First-principles data

formula	symmetry	case	functional	γ_el [mJ/(mol K²)]
Mo2PtNiSi2	F-43m	-	PBEsol+DMFT	28.608
ZnRh₃Sr₂	R3̄m	in the unit cell of La₂Rh₃Zn	PBEsol+DMFT	7.542